We ran DFT (PBE) on BaGd2O4 [Cmcm] and found that its volume of the conventional unit cell is 467.0 Å³ and its number of formula units Z is 4.
We ran PET-OMAD-S (machine-learned potential) on B2 LiMg [Pm-3m] and found that its volume of the conventional unit cell is 39.60 Å³, its number of atoms in the cell is 2 and its volume per atom is 19.80 Å³.
When BiI2 [C2/m, No. 12] is calculated with PET-OMAD-S+D3(BJ) (machine-learned potential), the conventional cell volume (Z = 4) is 435.7 Å³.
We ran HSE06 hybrid DFT on VO (vanadium monoxide) [Pbcm, No. 57] and found that its conventional cell volume (Z = 8) is 157.6 Å³.
When CdO4Zn3 [P3m1, No. 156] is calculated with DFT (PBEsol), the volume of the unit cell is 102.8 Å³ and the number of formula units Z is 1.
When Na2SeO3 (sodium selenite) [P6_3, No. 173] is calculated with DFT (PBE), the cell volume is 175.1 Å³ and the number of formula units Z is 2.
We ran DFT (PBEsol) on GePd4Si [C2/m, No. 12] and found that its unit cell volume (12 atoms) is 187.3 Å³.
We ran r2SCAN meta-GGA on Ag3PdY4 [P4/mmm, No. 123] and found that its unit cell volume is 185.6 Å³ and its number of formula units Z is 1.
When Mg2O8Zr3 [C2/m, No. 12] is calculated with DFT-LDA, the conventional cell volume is 327.5 Å³ and the number of atoms in the cell is 26.
When CsHgO2Rb [I4mm, No. 107] is calculated with HSE06 hybrid DFT, the volume of the conventional unit cell (Z = 2) is 273.1 Å³ and the volume per atom is 27.31 Å³.
We ran r2SCAN meta-GGA on AuIrLa2 [P2_1/m, No. 11] and found that its cell volume V (8 atoms) is 208.7 Å³ and its volume per atom is 26.09 Å³.
We ran HSE06 hybrid DFT on GaN3 [C2/c, No. 15] and found that its unit cell volume (16 atoms) is 278.1 Å³ and its volume per atom is 17.38 Å³.